crystal; space group; system; method; result
PtNiGe2; P2_1/m, monoclinic; -; GGA-PBEsol; mean density of states in a window of roughly ±0.2 eV centred on E_F 0.365 states/eV per atom
cubic Laves phase LaAl2; -; -; r²SCAN+SOC; mean density of states in a window of roughly ±0.2 eV centred on E_F 0.583 states/eV per atom
BaIr2Cu; R3m; -; r²SCAN; "mean density of states in a window of roughly ±0.2 eV centred on E_F 1.022 states/eV per atom; Fermi velocity averaged over the Fermi surface 2.483 10⁵ m/s"
VFeP; P6_3/mmc, hexagonal; -; HSE12; mean density of states in a window of roughly ±0.2 eV centred on E_F 0.378 states/eV per atom
Al4Ga; I4/m; on the lattice of Al4Si; mBEEF; mean density of states in a window of roughly ±0.2 eV centred on E_F 0.361 states/eV per atom
LaY2Cu; P4/mmm, tetragonal; -; GGA-PBEsol; "mean density of states in a window of roughly ±0.2 eV centred on E_F 1.383 states/eV per atom; Fermi velocity averaged over the Fermi surface 2.764 10⁵ m/s; G_Hill 24.36 GPa; Hill-averaged Young's modulus 62.12 GPa; single-crystal elastic constant C11 83.88 GPa; single-crystal elastic constant C12 30.65 GPa"
C; I4/mmm; -; r²SCAN; "mean density of states in a window of roughly ±0.2 eV centred on E_F 0.374 states/eV per atom; Fermi velocity averaged over the Fermi surface 8.553 10⁵ m/s"
Mg2Sn2HgTe5; P1, triclinic; lattice fixed to that of Cd2Sn2HgTe5; GGA-PBEsol; mean density of states in a window of roughly ±0.2 eV centred on E_F 0.257 states/eV per atom
Al2AsSb; Amm2; (110) surface, 7.7 Å film; GGA-PBEsol; mean density of states in a window of roughly ±0.2 eV centred on E_F 0.170 states/eV per atom
YTiAl; P4/nmm, tetragonal; -; WC; mean density of states in a window of roughly ±0.2 eV centred on E_F 1.355 states/eV per atom
CaCu2Al; -; (11-20)-oriented film, around 10 angstroms thick, outermost aluminum swapped out for tin; r²SCAN; mean density of states in a window of roughly ±0.2 eV centred on E_F 0.386 states/eV per atom
Hf3PbO; Cmcm, orthorhombic; -; v2-sregTM; mean density of states in a window of roughly ±0.2 eV centred on E_F 0.550 states/eV per atom
Sr2LaTe3; P-3m1, trigonal; (11-20)-oriented surface, d_slab = 9.2 Å; MVS; mean density of states in a window of roughly ±0.2 eV centred on E_F 0.361 states/eV per atom
VWB2; Amm2, orthorhombic; P = 10 GPa; SOGGA11; "mean density of states in a window of roughly ±0.2 eV centred on E_F 0.456 states/eV per atom; Fermi velocity averaged over the Fermi surface 4.628 10⁵ m/s"
In3Te4; R-3m, rhombohedral; -; HSE06+D3(BJ); mean density of states in a window of roughly ±0.2 eV centred on E_F 0.181 states/eV per atom
CrCo2; Cmcm, orthorhombic; (001) in-plane biaxial strain of -2%; HSE06; "mean density of states in a window of roughly ±0.2 eV centred on E_F 0.596 states/eV per atom; E_strained − E_unstrained 16.96 meV/atom; ⟨σ_∥⟩ (tension positive) -14.35 GPa"